{"compound": "Y6AgIn3", "space_group": "P21/m", "method": "r²SCAN", "In 5p electron count per atom (filled states)": 2.4, "centroid of the occupied In 5p PDOS (EF = 0) [eV]": -1.87}
{"compound": "Sc₃Zn₉Ga₂", "space_group": "Immm", "method": "r²SCAN", "DOS at EF [per eV per atom]": 0.40}